DFT results

## HgPd6Te2 (No. 107)
r2SCAN results
clean-limit coherence length (r2SCAN): 1025 nm
r2SCAN London penetration depth λ_L in the clean limit: 76 nm
r2SCAN product λ⟨ω²⟩ of EPC constant and mean square phonon frequency: 53 meV²
Allen-Dynes logarithmic average frequency ω_ln calculated with the r2SCAN functional: 9.2 meV